DFT results

* Ag2CdGaF8 (P2/m): r2SCAN + SOC orbital moment μ_L of Ag for b-axis magnetisation 0.040 Bohr magnetons, Ag orbital magnetic moment (spin quantization axis along [0.64 0 1]) 0.047 Bohr magnetons
* WCrPt6 (P4/mmm): r2SCAN + SOC m_orb(W) for M ∥ c -0.041 Bohr magnetons, m_orb(Cr) for M ∥ c 0.057 Bohr magnetons, μ_orb of W (spins ∥ a) -0.039 Bohr magnetons
* Ir₃Co₂ (R3̄m): r2SCAN + SOC m_orb(Co) for M ∥ c 0.093 Bohr magnetons
* Al₂AuIr₂CrTi₂ (P4̄m2): r2SCAN + SOC μ_orb of Au (spins ∥ a) 0.010 Bohr magnetons
* VCaSrF₆ (P3̄1c): r2SCAN + SOC m_orb(V) for M ∥ c -0.026 Bohr magnetons, orbital magnetic moment of vanadium with spins along [1 1̄ 0] -0.025 Bohr magnetons
* Cu₂Pd₈Rh (C2/m): r2SCAN + SOC orbital moment μ_L of Cu for b-axis magnetisation 0.003 Bohr magnetons
* Cu₇Pt₄Rh (P3̄m1): r2SCAN + SOC m_orb(Rh) for M ∥ c 0.020 Bohr magnetons
* Pt₉Co₂Cr (P4/mmm): r2SCAN + SOC m_orb(Cr) for M ∥ c 0.095 Bohr magnetons, μ_orb of Cr (spins ∥ a) 0.116 Bohr magnetons
* Au₂MnZr₆ (P6̄2m): r2SCAN + SOC m_orb(Au) for M ∥ c 0.007 Bohr magnetons, μ_orb of Au (spins ∥ a) 0.005 Bohr magnetons
* Ti2MoCo6Ni3 (R3m): r2SCAN + SOC m_orb(Ni) for M ∥ c 0.012 Bohr magnetons
* RhNi₄Mo (F4̄3m): r2SCAN + SOC μ_orb of Ni (spins ∥ a) 0.019 Bohr magnetons, μ_orb of Rh (spins ∥ a) 0.029 Bohr magnetons
* CoMn₃Ti₄ (P4/mmm): r2SCAN + SOC m_orb(Co) for M ∥ c 0.031 Bohr magnetons, μ_orb of Co (spins ∥ a) 0.029 Bohr magnetons
* La21Mn8Si7C12 (Fm-3m): r2SCAN + SOC μ_orb of Mn (spins ∥ a) 0.003 Bohr magnetons
* Sr2Co2GaC (Immm): r2SCAN + SOC m_orb(Co) for M ∥ c 0.059 Bohr magnetons
* eta-Mn₃Mo₃C: r2SCAN + SOC μ_orb of Mo (spins ∥ a) -0.003 Bohr magnetons
* RuFeHfSc (P4mm): r2SCAN + SOC m_orb(Fe) for M ∥ c 0.083 Bohr magnetons, μ_orb of Fe (spins ∥ a) 0.059 Bohr magnetons
* PdNiCo₂N (P4/mmm): r2SCAN + SOC μ_orb of N (spins ∥ a) 0.002 Bohr magnetons
* HfTiMnFe (F-43m): r2SCAN + SOC μ_orb of Hf (spins ∥ a) -0.023 Bohr magnetons, μ_orb of Ti (spins ∥ a) -0.035 Bohr magnetons, μ_orb of Mn (spins ∥ a) -0.018 Bohr magnetons, μ_orb of Fe (spins ∥ a) 0.045 Bohr magnetons
* Co₂HfY₂ (Immm): r2SCAN + SOC orbital moment μ_L of Y for b-axis magnetisation -0.001 Bohr magnetons, orbital moment μ_L of Co for b-axis magnetisation 0.037 Bohr magnetons
* Y2MnIr3 (R-3m): r2SCAN + SOC μ_orb of Mn (spins ∥ a) 0.049 Bohr magnetons
* Sc12Fe6Sb (Im-3): r2SCAN + SOC μ_orb of Fe (spins ∥ a) 0.037 Bohr magnetons
* CoMoV₂ (P4/mmm): r2SCAN + SOC m_orb(V) for M ∥ c 0.011 Bohr magnetons, m_orb(Co) for M ∥ c 0.049 Bohr magnetons, μ_orb of V (spins ∥ a) 0.009 Bohr magnetons, μ_orb of Co (spins ∥ a) 0.048 Bohr magnetons
* FeNi6Pd (P4/mmm): r2SCAN + SOC m_orb(Pd) for M ∥ c 0.031 Bohr magnetons, μ_orb of Pd (spins ∥ a) 0.022 Bohr magnetons
* V₃Zn₂O₈ (P6₃mc): r2SCAN + SOC m_orb(V) for M ∥ c -0.011 Bohr magnetons, μ_orb of V (spins ∥ a) -0.021 Bohr magnetons